First-principles data

Task: estimate the DFT-r2SCAN result for BaPb3Mg2F12 (#38).
Answer: unit cell volume 496.7 Å³ and number of formula units Z 2

Task: estimate the rev-vdW-DF2 result for SnGe8C7 (#156).
Answer: unit cell volume (16 atoms) 234.5 Å³

Q: What does rev-vdW-DF2 give for HfSSe (P63mc)?
A: The cell volume (Z = 2) is 140.1 Å³.

Q: What does PET-OMat-S (machine-learned potential) give for CdZn3Te4 (#8)?
A: The unit cell volume (16 atoms) is 499.1 Å³.

Q: What does SevenNet-0 (machine-learned potential) give for Sr3InPO3 (#194)?
A: The conventional cell volume (Z = 2) is 402.8 Å³ and the volume per atom is 25.17 Å³.

Task: estimate the DFT-HSE06 result for HfAg2In (#10).
Answer: unit cell volume 80.23 Å³, number of formula units Z 1 and volume per atom 20.06 Å³

Q: What does DFT-r2SCAN give for Ta2MoH2 (#8)?
A: The conventional cell volume is 113.4 Å³ and the number of atoms in the cell is 10.

Q: What does DFT-r2SCAN give for FrRuCl6 (#148) (remark: not the ground state)?
A: The volume of the conventional unit cell (hexagonal axes) is 710.6 Å³, the number of formula units Z is 3 and the volume per atom is 29.61 Å³.

Task: estimate the DFT-PBE result for EuRe2B6 (#71).
Answer: conventional cell volume 184.9 Å³, number of formula units Z 2 and volume per atom 10.27 Å³

Q: What does MS1 give for KAuH3 (#139)?
A: The unit cell volume (20 atoms) is 300.1 Å³.

Task: estimate the r2SCAN+rVV10 result for Na4Li2CaPdSc2O8 (#2).
Answer: volume of the conventional unit cell 220.5 Å³ and number of atoms in the cell 18

Q: What does DFT-r2SCAN give for NbIn9 (#129)?
A: The cell volume V (Z = 2) is 501.0 Å³.

Task: estimate the DFT-r2SCAN result for Ti3CuZn2CdSi2 (Amm2).
Answer: volume of the conventional unit cell (18 atoms) 272.0 Å³

Task: estimate the DFT-PBEsol result for CdAlGaS2Te2 (#5).
Answer: volume of the conventional unit cell (Z = 2) 374.7 Å³

Task: estimate the EAM (force field) result for CoFe (#166).
Answer: unit cell volume (hexagonal axes) 67.77 Å³ and number of formula units Z 3

Task: estimate the DFT-PBE result for Mg2Cd3O5 (#160).
Answer: cell volume (hexagonal axes, 30 atoms) 456.8 Å³ and volume per atom 15.23 Å³

Q: What does DFT-r2SCAN give for CaRu2P2 (#139)?
A: The unit-cell volume (Z = 2) is 161.3 Å³.

Q: What does PET-MAD-S 1.6 (machine-learned potential) give for Sn7S2SeTe4 (#160)?
A: The unit-cell volume (hexagonal axes) is 1254 Å³ and the number of formula units Z is 3.

Q: What does revTPSS give for LaRu3B2 (#191)?
A: The volume of the unit cell is 80.16 Å³, the number of atoms in the cell is 6 and the volume per atom is 13.36 Å³.

Q: What does r2SCAN+rVV10 give for RbNa2In3I6 (C2/m)?
A: The unit cell volume is 955.2 Å³ and the number of formula units Z is 2.

Q: What does r2SCAN+U give for MgFe2O4 (C2/m)?
A: The cell volume V is 146.4 Å³ and the number of atoms in the cell is 14.

Q: What does DFT-PBE give for Zr5CoSb3 (P63/mcm)?
A: The unit-cell volume is 374.4 Å³ and the number of formula units Z is 2.

Q: What does PET-OMat-S (machine-learned potential) give for In5Sb4Bi (#8)?
A: The unit cell volume (20 atoms) is 745.1 Å³.

Task: estimate the SCAN+rVV10 result for GeSnS3Te (P3m1).
Answer: cell volume 138.7 Å³ and number of formula units Z 1